First-principles data

crystal, symmetry, system, method, result
Ba2CaCu2HgO6, P4/mmm, at 300 kelvin, r²SCAN, lattice heat conductivity 3.4 W/(m·K); lattice contribution to thermal conductivity in the isotopically pure limit 3.4 W/(m·K); lattice thermal conductivity including grain-boundary scattering (100 nm grains) 2.6 W/(m·K); phonon thermal diffusivity D_ph 1.5 mm²/s; C_V per unit volume 2.23 MJ/(m³ K); heat-capacity-weighted phonon–phonon linewidth in per cent of frequency 3.5
TlCuPO4, C2/c, at 300 kelvin, r²SCAN, lattice heat conductivity 1.1 W/(m·K); lattice contribution to thermal conductivity in the isotopically pure limit 1.1 W/(m·K); lattice thermal conductivity including grain-boundary scattering (100 nm grains) 0.98 W/(m·K); phonon thermal diffusivity D_ph 0.55 mm²/s; C_V per unit volume 1.98 MJ/(m³ K); heat-capacity-weighted phonon–phonon linewidth in per cent of frequency 3.3
La3AlCrS7, P2_1, at 600 kelvin, r²SCAN, a-axis lattice thermal conductivity 0.59 W/(m·K); κ_L along b 0.73 W/(m·K); κ_lat (c axis) 0.63 W/(m·K)
ScP5, P2_1/m, at 600 kelvin, r²SCAN, a-axis lattice thermal conductivity 3.9 W/(m·K); κ_L along b 5.3 W/(m·K); κ_lat (c axis) 5.1 W/(m·K)
CaGd2O4, Fd-3m, at 300 kelvin, r²SCAN, lattice heat conductivity 12 W/(m·K); lattice contribution to thermal conductivity in the isotopically pure limit 12 W/(m·K); lattice thermal conductivity including grain-boundary scattering (100 nm grains) 5.5 W/(m·K); phonon thermal diffusivity D_ph 5.7 mm²/s; C_V per unit volume 2.12 MJ/(m³ K); heat-capacity-weighted phonon–phonon linewidth in per cent of frequency 2.0
FeGaIrO6, P-31c, at 600 kelvin, r2SCAN+U, lattice heat conductivity 3.0 W/(m·K); lattice contribution to thermal conductivity in the isotopically pure limit 3.1 W/(m·K); lattice thermal conductivity including grain-boundary scattering (100 nm grains) 2.5 W/(m·K); phonon thermal diffusivity D_ph 0.83 mm²/s; C_V per unit volume 3.68 MJ/(m³ K); heat-capacity-weighted phonon–phonon linewidth in per cent of frequency 4.0
NiTeO4, P2_1/c, at 600 kelvin, r2SCAN+U, a-axis lattice thermal conductivity 7.3 W/(m·K); κ_L along b 7.7 W/(m·K); κ_lat (c axis) 11 W/(m·K)
AgRhGeS4, Imma, at 600 kelvin, r²SCAN, a-axis lattice thermal conductivity 2.4 W/(m·K); κ_L along b 2.6 W/(m·K); κ_lat (c axis) 2.4 W/(m·K)
Sr2NbWN5, Cmc21, at 600 K, r²SCAN, lattice heat conductivity 2.3 W/(m·K); lattice contribution to thermal conductivity in the isotopically pure limit 2.3 W/(m·K); lattice thermal conductivity including grain-boundary scattering (100 nm grains) 2.0 W/(m·K); phonon thermal diffusivity D_ph 0.92 mm²/s; C_V per unit volume 2.53 MJ/(m³ K); heat-capacity-weighted phonon–phonon linewidth in per cent of frequency 4.5
Tm(OH)2Cl, P2_1/m, at 300 kelvin, r2SCAN+rVV10, a-axis lattice thermal conductivity 5.2 W/(m·K); κ_L along b 8.5 W/(m·K); κ_lat (c axis) 3.2 W/(m·K)
Ca7CuPt2O12, C2, at 600 kelvin, r²SCAN, lattice heat conductivity 1.8 W/(m·K); lattice contribution to thermal conductivity in the isotopically pure limit 1.8 W/(m·K); lattice thermal conductivity including grain-boundary scattering (100 nm grains) 1.7 W/(m·K); phonon thermal diffusivity D_ph 0.58 mm²/s; C_V per unit volume 3.11 MJ/(m³ K); heat-capacity-weighted phonon–phonon linewidth in per cent of frequency 5.9
FeNbO3F, P2_1/m, at 300 kelvin, r2SCAN+U, a-axis lattice thermal conductivity 2.3 W/(m·K); κ_L along b 3.0 W/(m·K); κ_lat (c axis) 3.4 W/(m·K)